DFT results

Formula & Space group & System & Theory & Remark & Magnetization M [μB per atom] \\
\hline
CsC9 & P6/mmm, no. 191 & - & r²SCAN & - & 0.00 \\
Bi4Te3Se3 & R3m, no. 160 & - & r2SCAN+rVV10 & - & 0.00 \\
Ni5Si & P4/mmm, no. 123 & - & r²SCAN & the magnetic order is undecided & 0.34 \\
Sc2FeZn4Ge2 & I4/mmm, no. 139 & (110)-layered antiferromagnetic order & GGA-PBEsol & - & 0.00 \\
Ca2MnAlO5 & Ima2, no. 46 & - & r2SCAN+U & - & 0.44 \\
GdNi2SiH & Cmcm, no. 63 & - & r²SCAN & - & 0.00 \\
KCa2CeBr8 & P2/m, no. 10 & - & r2SCAN+U & - & 0.08 \\
Nb5CrMn4 & P4/mmm, no. 123 & - & r²SCAN & - & 0.07 \\
Fe5As4 & I4/m, no. 87 & - & r²SCAN & - & 1.26 \\
double perovskite NaLa2TaO6 & - & - & HSE & - & 0.00 \\
EuGa2Se4 & Fddd & - & PBE0 & - & 0.00 \\
PrFeO4 & P21/c, no. 14 & - & r2SCANh & 4f moments left out & 0.00 \\
Mg2Cr2S5 & C2/m & - & r2SCAN+rVV10 & - & 0.00 \\
WV2Se4Te2 & P3m1, no. 156 & magnetic ordering: ferromagnetic & rev-vdW-DF2 & - & 0.19 \\
Sr2LaCoMnO7 & Cm, no. 8 & - & r2SCAN+U & - & 0.42 \\
Rb2NaMoF6 & Fm-3m & - & r2SCAN+U & - & 0.30 \\
Ra2AuP & Fm-3m, no. 225 & - & r²SCAN & - & 0.00 \\
NbFe2Ni & P4/mmm, no. 123 & - & r²SCAN & - & 0.71 \\
La3Cu4As4O2 & I4/mmm, no. 139 & - & r²SCAN & - & 0.00 \\
AgBr & P63/mmc, no. 194 & - & r2SCAN+rVV10 & - & 0.00 \\
PdScTe3 & C2/m, no. 12 & - & r2SCAN+rVV10 & - & 0.00 \\
AlTa2O6 & P42/mnm, no. 136 & - & r2SCAN0 & - & 0.00 \\
AgNi2IO6 & R3, no. 146 & - & r2SCAN+U & - & 0.00 \\
Sc9InAl2 & P4/mmm, no. 123 & - & r²SCAN & - & 0.45 \\